First-principles data

When Cd₂BaSb₂ (Pnma) is calculated with r2SCAN, the conventional cell volume (Z = 4) is 642.8 Å³ and the volume per atom is 32.14 Å³. We ran r2SCAN+rVV10 on MnHg₂Cs₃Cl₉ (P-3m1) and found that its conventional cell volume is 423.2 Å³ and its number of formula units Z is 1. We ran r2SCAN+rVV10 on Zn4Si2O7(OH)2·H2O (Imm2) and found that its conventional cell volume (40 atoms) is 454.8 Å³. When MgO (Fm-3m) is calculated with MACE-MPA-0 (machine-learned potential), the conventional cell volume is 77.12 Å³ and the number of formula units Z is 4. When CuEuTeF (P4/nmm) is calculated with r2SCAN, the conventional cell volume (8 atoms) is 161.7 Å³. When cubic spinel zinc gallium oxide is calculated with MACE-MPA-0 (machine-learned potential), the conventional cell volume is 605.5 Å³ and the number of formula units Z is 8. When Ti₅Si (R32) is calculated with HSE06, the conventional cell volume (hexagonal axes) is 289.5 Å³ and the number of atoms in the cell is 18. When Nb₂TaC₃ (Immm) is calculated with MACE-MPA-0 (machine-learned potential), the conventional cell volume is 136.2 Å³, the number of atoms in the cell is 12 and the volume per atom is 11.35 Å³. When Sc4As2Se3 (C2/m) is calculated with HSE06, the conventional cell volume (18 atoms) is 417.1 Å³. We ran PET-OMat-S (machine-learned potential) on Ni₃CoGe₂Si₂ (P4mm) and found that its conventional cell volume is 98.62 Å³ and its number of formula units Z is 1. When B2 WTa is calculated with r2SCAN, the conventional cell volume is 33.60 Å³ and the number of formula units Z is 1. When TiHfSc (P6₃/mmc) is calculated with PBEsol, the conventional cell volume (Z = 2) is 119.8 Å³ and the volume per atom is 19.97 Å³.